Calculated properties

formula; symmetry; case; functional; remark; result
orthorhombic GaCu2Ba; Pmmn; -; r²SCAN; -; "Ba 5p orbital occupancy per atom 6.0; barium 5p band centre (filled states only, Fermi level at zero) -14.10 eV; Cu 3d orbital occupancy per atom 9.8; copper 3d band centre (filled states only, Fermi level at zero) -3.15 eV; Ga 4s orbital occupancy per atom 1.5; gallium 4s band centre (filled states only, Fermi level at zero) -6.54 eV"
rhombohedral InMg3Ca4; R-3m; -; r²SCAN; -; "unscreened free-electron (Drude) plasma energy 4.76 eV; smallest principal Drude plasma energy ħω_p 4.70 eV; lowest volume plasmon energy E_p 10.00 eV; −Re(ε)/Im(ε) at a wavelength of 633 nm 0.52; opaque-surface solar absorptance α_sol 34 %; visible light transmittance of a 10 nm film 34 %"
hexagonal ZnO; P63mc; diffusion of Zn-site Cd via Zn vacancies, wurtzite, doubly negative; HSE; -; "E_mig for 3D diffusion 1.13 eV; maximum saddle-point energy of jumps in which the solute moves 0.49 eV"
monoclinic NbMg2Na3O6; C2/m; -; GGA-PBEsol; -; "density 3.87 g/cm3; E_compound − E_competing phases 19 meV atom⁻¹"
orthorhombic AlGe5; Pmm2; -; r²SCAN; -; volume per atom 22 Å³/atom
tetragonal Na6PNbS8; P-4m2; -; SevenNet-l3i5 (machine-learned potential); -; bulk elastic modulus 7 GPa
La2Rh; P-3m1; -; r2SCAN+rVV10; -; "energy of cohesion 5.28 eV/atom; density 6.40 g/cm3"
orthorhombic Ni2Mg5Y; Immm; -; r²SCAN; metallic, and in good metals electrons carry most of the heat; "Pugh's ductility index (B/G) 2.30; P-wave velocity V_P 5.23 km/s; speed of sound (transverse waves) 2.74 km/s; average sound velocity 3.07 km/s; θ_Debye 338 K; minimum lattice thermal conductivity κ_min 0.82 W/(m·K)"
cubic Co25Ta4; I-43m; -; r²SCAN; -; bulk elastic modulus 212 GPa
amorphous LaAlO3; -; point defect Si_Al, ⟨…⟩ over sites; HSE; "this method failed its lab check; a learned potential made the glass; the carrier often lies away from the defect"; "(+1/0) charge transition level above the VBM 4.74 eV; (+1/0) charge transition level below the CBM 0.53 eV; (0/-1) charge transition level above the VBM 4.46 eV; (0/-1) charge transition level below the CBM 0.81 eV"
tetragonal ZnCd2MgSe4; I-42m; temperature: 600, bands: hse06, carriers: electrons, doping: 19; r2SCAN's bands fitted to HSE06's (with spin-orbit coupling); -; input bandgap (HSE06+SOC) 2.07 eV
trigonal SnSrF6; P312; -; GGA-PBEsol; -; formation energy -3.1 eV/atom
monoclinic FeMgAc2O6; C2/m; -; r2SCAN+U; -; "hole effective mass m_h* at 12° from the (100) normal 1.3 m_0; hole effective mass m_h* at 12° from [001] 3.4 m_0; effective mass of holes in the b direction 4.0 m_0"
CsNdNb2O7; P4/mmm; -; r²SCAN; -; "principal EFG component V_zz at the Cs site 1.82 ×10²¹ V/m²; Cs-site field-gradient asymmetry parameter 0.00; Cs quadrupolar coupling magnitude 0.151 MHz; highest Cs NQR frequency 0.032 MHz; principal EFG component V_zz at the Nb site -6.98 ×10²¹ V/m²; Nb-site field-gradient asymmetry parameter 0.00"
tetragonal Co3MgSc4; P4/mmm; -; r²SCAN; -; volume per atom 18 Å³/atom
GePN3; P21; -; r2SCAN+rVV10; -; bulk elastic modulus 118 GPa
(011)-oriented orthorhombic Au5Pd6Ge surface; Immm; -; r²SCAN; -; electron work function 4.9 eV
trigonal Nb2TaTe4S2; P3m1; -; HSE; -; "largest magnitude of the magnetisation integrated over one Nb-centred atomic sphere 0.62 μB; largest magnitude of the magnetisation integrated over one Ta-centred atomic sphere 0.35 μB"
RhSbAs; P21/c; -; HSE06 with spin–orbit coupling; -; "electrical conductivity per relaxation time σ/τ of the undoped material at room temperature 3.5e-05 ×10¹⁸ per Ω m s; electrical conductivity per relaxation time σ/τ of the undoped material at 600 K 0.038 ×10¹⁸ per Ω m s; electrical conductivity per relaxation time σ/τ of the undoped material at 900 K 0.53 ×10¹⁸ per Ω m s"
rhombohedral CuCmO2; R-3m; -; r²SCAN; -; "convex hull distance ΔE_hull 44 meV atom⁻¹; energy of cohesion 5.69 eV/atom; density 8.46 g/cm3; total magnetization 0.00 μB per formula unit; formation energy per atom including spin-orbit coupling -2.329 eV/atom"
Sr2La4Mg2RuO12; P4/nmm; -; r²SCAN; -; "average partial charge on strontium by Bader partitioning 1.59 e; average partial charge on lanthanum by Bader partitioning 2.10 e; average partial charge on magnesium by Bader partitioning 1.74 e; average partial charge on ruthenium by Bader partitioning 1.82 e; average partial charge on oxygen by Bader partitioning -1.40 e"
rhombohedral Nb3ZrC4; R-3m; -; r²SCAN; -; "plasma energy ħω_p along a 5.7 eV; ω_p (E ∥ c) 5.4 eV"
Fr2LiAcCl6; Fm-3m; -; r2SCAN+rVV10; -; highest Cl NQR frequency 1.99 MHz
trigonal Al5GaSbAs5; P3m1; -4.5% (0001) biaxial strain; HSE; -; lowest q = 0 optical phonon frequency ν_opt (minus sign if imaginary) 38.43 1/cm